First-principles data

KAgFe2Br8 [P-3] / r²SCAN+U+rVV10 shifted to the HSE06 gap / refractive index at long wavelengths: 2.04 / electronic permittivity: 4.15 / refractive index at 589 nm: 2.28 / birefringence at long wavelengths: 0.025 / birefringence at 589 nm: 0.082 / onset of direct absorption at 1 per μm: 2.44 eV
Na4PoSe [P4/mmm] / r²SCAN+rVV10 shifted to the HSE06 gap / refractive index at long wavelengths: 2.07 / electronic permittivity: 4.30 / refractive index at 589 nm: 2.28 / birefringence at long wavelengths: 0.013 / birefringence at 589 nm: 0.012 / onset of direct absorption at 1 per μm: 2.22 eV
Rb2U2O7 [P21/c] / r²SCAN shifted to the HSE06 gap + spin-orbit coupling / refractive index at long wavelengths: 1.90 / electronic permittivity: 3.62 / refractive index at 589 nm: 1.96 / birefringence at long wavelengths: 0.066 / birefringence at 589 nm: 0.051 / Abbe number: 21
C23H45N3O3 [P1] / r²SCAN+rVV10 shifted to the HSE06 gap / refractive index at long wavelengths: 1.60 / electronic permittivity: 2.55 / refractive index at 589 nm: 1.61 / birefringence at long wavelengths: 0.081 / birefringence at 589 nm: 0.088 / Abbe number: 61
PmScNpO6 [P-31c] / r²SCAN shifted to the HSE06 gap / refractive index at long wavelengths: 2.04 / electronic permittivity: 4.16 / refractive index at 589 nm: 2.09 / birefringence at long wavelengths: 0.139 / birefringence at 589 nm: 0.152 / Abbe number: 29
C₂₂H₃₀N₄O₆ [No. 2] / r²SCAN+rVV10 shifted to the HSE06 gap / refractive index at long wavelengths: 1.86 / electronic permittivity: 3.46 / refractive index at 589 nm: 2.05 / birefringence at long wavelengths: 0.666 / birefringence at 589 nm: 1.069 / onset of direct absorption at 1 per μm: 2.77 eV
Tl2Cu2TiTe4 [C222] / r²SCAN+rVV10 shifted to the HSE06 gap / refractive index at long wavelengths: 3.34 / electronic permittivity: 11.2 / refractive index at 589 nm: 4.76 / birefringence at long wavelengths: 0.064 / birefringence at 589 nm: 0.387 / onset of direct absorption at 1 per μm: 1.57 eV
C₈H₈Ag₂N₆O₇S [No. 9] / r²SCAN+rVV10 shifted to the HSE06 gap / refractive index at long wavelengths: 1.85 / electronic permittivity: 3.44 / refractive index at 589 nm: 1.93 / birefringence at long wavelengths: 0.176 / birefringence at 589 nm: 0.210 / Abbe number: 14
ZrNa₂GeS₅ [No. 36] / r²SCAN shifted to the HSE06 gap / refractive index at long wavelengths: 2.34 / electronic permittivity: 5.49 / refractive index at 589 nm: 2.52 / birefringence at long wavelengths: 0.093 / birefringence at 589 nm: 0.141 / onset of direct absorption at 1 per μm: 2.02 eV
cubic ZrCaF₆ / r²SCAN shifted to the HSE06 gap / refractive index at long wavelengths: 1.37 / electronic permittivity: 1.89 / refractive index at 589 nm: 1.38 / Abbe number: 81 / onset of direct absorption at 1 per μm: 9.40 eV / calculated onset above band gap: 0.15 eV
HfTb₂S₅ [No. 62] / r²SCAN shifted to the HSE06 gap / refractive index at long wavelengths: 2.77 / electronic permittivity: 7.67 / refractive index at 589 nm: 2.99 / birefringence at long wavelengths: 0.054 / birefringence at 589 nm: 0.071 / onset of direct absorption at 1 per μm: 2.51 eV
TcCoF₆ [No. 148] / r²SCAN+U shifted to the HSE06 gap / refractive index at long wavelengths: 1.65 / electronic permittivity: 2.71 / refractive index at 589 nm: 1.67 / birefringence at long wavelengths: 0.012 / birefringence at 589 nm: 0.014 / Abbe number: 36